Computed values

r2SCAN meta-GGA run on La2Zn (Pnma) finished: ΔE_hull = 0.0 meV per atom, energy of cohesion = 3.35 eV atom⁻¹, total DOS at the Fermi energy = 0.65 per eV per atom, unrenormalised electronic heat capacity coefficient = 4.56 mJ/(mol K²), D_calc = 6.44 g/cm^3
r2SCAN meta-GGA run on WFe4Ru (F-43m) finished: ΔE_hull = 144 meV per atom, energy of cohesion = 5.35 eV atom⁻¹, total DOS at the Fermi energy = 1.03 per eV per atom, unrenormalised electronic heat capacity coefficient = 14.52 mJ/(mol K²), D_calc = 11.25 g/cm^3, ΔE_f with SOC = 0.135 eV atom⁻¹
r2SCAN meta-GGA run on Ba2Au6SnSb (C2/m) finished: ΔE_hull = 115 meV per atom, energy of cohesion = 3.56 eV atom⁻¹, total DOS at the Fermi energy = 0.36 per eV per atom, unrenormalised electronic heat capacity coefficient = 8.6 mJ/(mol K²), D_calc = 10.53 g/cm^3, ΔE_f with SOC = -0.514 eV atom⁻¹
r2SCAN meta-GGA run on Hf2NbCo (P4/mmm) finished: ΔE_hull = 72 meV per atom, energy of cohesion = 6.10 eV atom⁻¹, total DOS at the Fermi energy = 0.78 per eV per atom, unrenormalised electronic heat capacity coefficient = 7.36 mJ/(mol K²), D_calc = 11.73 g/cm^3, ΔE_f with SOC = -0.141 eV atom⁻¹